Calculated properties

Q: What does r²SCAN + spin-orbit coupling give for Nb13CuO33 in C2/m, monoclinic (remark: The undoped crystal's own electrons and holes change the coefficient by 10 μV/K or more up to 10¹⁹ per cm³ at 900 K, and the second set's often at heavier doping and lower temperature too. Those values, of which some even have their sign reversed, hang on the gap, and on giving electrons and holes the same relaxation time. r2SCAN usually makes a gap too narrow. HSE06 gives these bands a gap of 1.95 eV; The holes are so heavy that they may hop rather than move in bands, which the calculation assumes)?
A: The Seebeck coefficient along the most conductive principal axis at 600 K without doping is -609 μV/K, the Seebeck coefficient along the most conductive principal axis at 900 K without doping is -431 μV/K, the 600 K undoped thermopower along the axis of second-highest σ is -881 μV/K, the 900 K undoped thermopower along the axis of second-highest σ is -602 μV/K, the intrinsic thermopower along the third most conductive direction at 600 K is -1229 μV/K and the intrinsic thermopower along the third most conductive direction at 900 K is -882 μV/K.

Q: What does HSE06 + spin-orbit coupling give for cubic nickel diphosphide?
A: The thermopower S (undoped, T = 300 K) is 108 μV/K, the thermopower S (undoped, T = 600 K) is 112 μV/K and the thermopower S (undoped, T = 900 K) is 111 μV/K.